Calculated properties

PBEsol gives rhombohedral GeSi6C (space group R3m, rhombohedral) a unit cell volume (hexagonal axes, Z = 3) of 432.9 Å³.
EAM (force field) gives tetragonal Ti4Mo (space group I4/m, tetragonal) a unit cell volume of 172.3 Å³, a number of atoms in the cell of 10 and a volume per atom of 17.23 Å³.
r2SCAN gives Zr3V (space group Cmcm) a unit cell volume of 333.4 Å³ and a number of atoms in the cell of 16.
r2SCAN predicts that LaMn2B6 (space group Immm) has a unit cell volume of 174.1 Å³, a number of formula units Z of 2 and a volume per atom of 9.670 Å³.
SevenNet-0+D3(BJ) (machine-learned potential) gives orthorhombic Sr2CaSe3 (space group Cmcm, orthorhombic) a unit cell volume (24 atoms) of 690.4 Å³.
PBEsol predicts that rhombohedral La2Pt (space group R-3m, rhombohedral) has a unit cell volume (hexagonal axes, 9 atoms) of 272.2 Å³.
PBEsol gives wurtzite aluminum monophosphide a unit cell volume of 81.78 Å³, a number of formula units Z of 2 and a volume per atom of 20.44 Å³.
PBEsol gives LuZrSbO6 (space group P312) a unit cell volume of 115.9 Å³ and a number of atoms in the cell of 9.